First-principles data

monoclinic SrCaCdTeO6 (space group No. 8) was studied in AM05, where its cell volume (20 atoms) equals 269.5 Å³. Within PBEsol, tetragonal dimanganese arsenide (Mn2As) (space group No. 129) is found to have a cell volume of 78.99 Å³, a number of atoms in the cell of 6 and a volume per atom of 13.17 Å³. monoclinic Li5Fe4Co2As6 (space group No. 3) was studied in r2SCAN, where its cell volume equals 275.2 Å³ and its number of atoms in the cell equals 17. Within PBE, tetragonal BaCaHf2O6 (space group No. 123) is found to have a cell volume of 144.0 Å³, a number of formula units Z of 1 and a volume per atom of 14.40 Å³. monoclinic Hg2InGa3Se8 (space group No. 5) was studied in PBEsol, where its cell volume equals 735.3 Å³ and its number of atoms in the cell equals 28. delafossite AgLuO2 was studied in r2SCAN, where its cell volume (hexagonal axes) equals 187.2 Å³ and its number of atoms in the cell equals 12. MgTiAuCu (space group F-43m) was studied in PET-MAD-S 1.6 (machine-learned potential), where its cell volume equals 253.7 Å³ and its number of atoms in the cell equals 16. Within optB86b-vdW, tetragonal HfZrCdAg (space group No. 99) is found to have a cell volume (Z = 1) of 82.18 Å³. Within r2SCAN, tetragonal TaNb3O5 (space group No. 119) is found to have a cell volume (Z = 4) of 442.1 Å³. tetragonal Zr2GeAsTe2 (space group No. 115) was studied in optB86b-vdW, where its cell volume (6 atoms) equals 139.1 Å³. Within r2SCAN+rVV10, cubic CaTi3N4 (space group No. 221) is found to have a cell volume of 82.72 Å³ and a number of atoms in the cell of 8. Within PBEsol, Ag2AsGaO4 (space group P-3m1) is found to have a cell volume (8 atoms) of 103.1 Å³. Within SevenNet-0 (machine-learned potential), tetragonal RuAg (space group No. 123) is found to have a cell volume (Z = 1) of 31.27 Å³. alpha-NbPt3 was studied in r2SCAN, where its cell volume equals 125.1 Å³ and its number of atoms in the cell equals 8. Cd4Pb3S6Se (space group R3m) was studied in PBEsol, where its cell volume (hexagonal axes, Z = 3) equals 1208 Å³. TiMoW2Ge8 (space group Pm) was studied in PET-MAD-S 1.6 (machine-learned potential), where its cell volume equals 189.8 Å³ and its number of formula units Z equals 1. Within r2SCAN+rVV10, AgSe (space group C2/m) is found to have a cell volume (Z = 4) of 170.1 Å³ and a volume per atom of 21.26 Å³. Within rev-vdW-DF2, PbZnSe2 (space group Pmmn) is found to have a cell volume of 217.5 Å³ and a number of formula units Z of 2. Within r2SCAN+rVV10, HgIn (space group P-3m1) is found to have a cell volume (6 atoms) of 151.7 Å³. Cu2MnSiSe4 (space group Pmn21) was studied in r2SCAN+rVV10, where its cell volume (16 atoms) equals 342.4 Å³. Within PBEsol, Na3PSe4 (space group P-421c) is found to have a cell volume of 379.3 Å³, a number of formula units Z of 2 and a volume per atom of 23.71 Å³. hexagonal Mg5Cd (space group No. 189) was studied in PET-OMAD-S (machine-learned potential), where its cell volume equals 129.3 Å³ and its number of formula units Z equals 1. tetragonal KSe8 (space group No. 119) was studied in r2SCAN, where its cell volume equals 635.4 Å³, its number of atoms in the cell equals 18 and its volume per atom equals 35.30 Å³. CdZn4S3Te2 (space group R3m) was studied in r2SCAN+rVV10+SOC, where its cell volume (hexagonal axes) equals 716.1 Å³ and its number of formula units Z equals 3. Within HSE06, monoclinic Ge2STe (space group No. 8) is found to have a cell volume (8 atoms) of 195.3 Å³. monoclinic La2Ag7Al3 (space group No. 10) was studied in r2SCAN, where its cell volume equals 244.9 Å³ and its number of formula units Z equals 1. tetragonal MnCdNi2 (space group No. 139) was studied in PBEsol, where its cell volume (Z = 2) equals 104.3 Å³. rhombohedral ScNbC2 (space group No. 166) was studied in PBEsol, where its cell volume (hexagonal axes) equals 137.8 Å³ and its number of formula units Z equals 3. Within r2SCAN+rVV10, tetragonal Ni2As (space group No. 129) is found to have a cell volume of 73.38 Å³ and a number of atoms in the cell of 6. Within PBE, monoclinic ScGaTa2O8 (space group No. 8) is found to have a cell volume (Z = 2) of 314.9 Å³ and a volume per atom of 13.12 Å³. TaSiC2 (space group P3m1) was studied in PBEsol, where its cell volume (Z = 2) equals 96.77 Å³. Cd2Zn2S3Te (space group P3m1) was studied in PET-OMat-S (machine-learned potential), where its cell volume equals 202.4 Å³ and its number of formula units Z equals 1.